Simulation summary

crystal  space group  theory  result
CdNiBr4  R-3m  r²SCAN+rVV10  volume of the unit cell (hexagonal axes) 465.5 Å³; number of atoms in the cell 18
Li3In2  No. 166  optB88-vdW  unit-cell volume (hexagonal axes) 286.4 Å³; number of atoms in the cell 15
Zr2NbMo3  No. 166  r²SCAN+rVV10  conventional cell volume (hexagonal axes) 334.2 Å³; number of atoms in the cell 18
BeHPO4·5H2O  No. 1  r²SCAN+rVV10  volume of the unit cell (Z = 1) 215.2 Å³; volume per atom 9.780 Å³
CrS2  No. 42  LDA  unit cell volume (Z = 4) 182.3 Å³
Ga12Sn3Sb6Te2S  No. 42  r²SCAN  unit cell volume (96 atoms) 2752 Å³; volume per atom 28.67 Å³
KNaTe  P4/nmm  r²SCAN  volume of the conventional unit cell (Z = 2) 209.5 Å³
SrCaAu2Al2  No. 164  r²SCAN  conventional cell volume 142.7 Å³; number of formula units Z 1